Simulation summary

We ran r²SCAN+rVV10 on Ca2LaNi in P4mm and found that its volume of the conventional unit cell is 121.9 Å³ and its number of formula units Z is 1. We ran r2SCAN meta-GGA on monoclinic lanthanum molybdenum oxide (La3MoO6) in C2/m and found that its unit cell volume (Z = 4) is 670.4 Å³ and its volume per atom is 16.76 Å³.